Calculated properties

Li2AgF3 (P-3m1) (at 6 GPa) was studied in EV93, where its median of the optical transition energies equals 9.845 eV.